With r2SCAN+U+rVV10 shifted to the HSE06 gap, we obtain for ScVCl6 [C2/c] a refractive index extrapolated to infinite wavelength of 1.88, an optical permittivity ε_opt of 3.53, a 589 nm refractive index of 1.93, a birefringence Δn at long wavelengths of 0.050, a Δn(589 nm) of 0.058 and an Abbe number (ν_d) of 24. Calculations on monoclinic C11H14ClNO2 [P21] with r2SCAN+rVV10 shifted to the HSE06 gap yield a refractive index extrapolated to infinite wavelength of 1.70, an optical permittivity ε_opt of 2.89, a 589 nm refractive index of 1.73, a birefringence Δn at long wavelengths of 0.169, a Δn(589 nm) of 0.187 and an Abbe number (ν_d) of 31. Calculations on Cs3Bi7Se12 [Cm] with r2SCAN+rVV10 shifted to the HSE06 gap yield a refractive index extrapolated to infinite wavelength of 3.35, an optical permittivity ε_opt of 11.2, a 589 nm refractive index of 4.41, a birefringence Δn at long wavelengths of 0.247, a Δn(589 nm) of 1.096 and an optical absorption edge at 1 μm⁻¹ (direct transitions only) of 1.58 eV. With r2SCAN shifted to the HSE06 gap+SOC, we obtain for rhombohedral LiBiTi2O6 [R3] a refractive index extrapolated to infinite wavelength of 2.39, an optical permittivity ε_opt of 5.71, a 589 nm refractive index of 2.50, a birefringence Δn at long wavelengths of 0.153, a Δn(589 nm) of 0.177 and an Abbe number (ν_d) of 17. Calculations on trigonal CsCaNdBr6 [P-31c] with r2SCAN+rVV10 shifted to the HSE06 gap yield a refractive index extrapolated to infinite wavelength of 1.71, an optical permittivity ε_opt of 2.93, a 589 nm refractive index of 1.74, a birefringence Δn at long wavelengths of 0.002, a Δn(589 nm) of 0.002 and an Abbe number (ν_d) of 31. With r2SCAN+rVV10 shifted to the HSE06 gap, we obtain for tetragonal Cs2EuBr4 [I4/mmm] a refractive index extrapolated to infinite wavelength of 1.64, an optical permittivity ε_opt of 2.70, a 589 nm refractive index of 1.68, a birefringence Δn at long wavelengths of 0.009, a Δn(589 nm) of 0.019 and an Abbe number (ν_d) of 21. As measured, BiOF (zavaritskite, P4/nmm) has a refractive index of 2.213 (at 589 nm). With r2SCAN shifted to the HSE06 gap, we obtain for orthorhombic bismuth oxyfluoride [Pbcm] a refractive index extrapolated to infinite wavelength of 2.11, an optical permittivity ε_opt of 4.46, a 589 nm refractive index of 2.17, a birefringence Δn at long wavelengths of 0.092, a Δn(589 nm) of 0.101 and an Abbe number (ν_d) of 29. Calculations on orthorhombic Na2USe4 [Cmmm] with r2SCAN+rVV10 shifted to the HSE06 gap yield a refractive index extrapolated to infinite wavelength of 2.54, an optical permittivity ε_opt of 6.44, a 589 nm refractive index of 2.68, a birefringence Δn at long wavelengths of 0.552, a Δn(589 nm) of 1.016 and an optical absorption edge at 1 μm⁻¹ (direct transitions only) of 1.60 eV.